Simulation summary

Crystal & Symmetry & Theory & Result \\
\hline
BCeIr$_{2}$ & P6$_{2}$22 & DFT-PBE & mass per unit volume 13.62 g/cm3; cohesive energy (E$_{coh}$) 6.98 eV/atom; density of states at the Fermi level 0.89 per eV per atom \\
HI$_{3}$Na$_{4}$ & Pm-3m & DFT-PBEsol & mass per unit volume 3.239 g/cm3; mean NN distance 3.120 Å; a-axis lattice constant 6.239 Å; average distance d$_{avg}$ from I to the 6 nearest atoms 3.120 Å; average distance d$_{avg}$ from H to the 6 nearest atoms 3.120 Å \\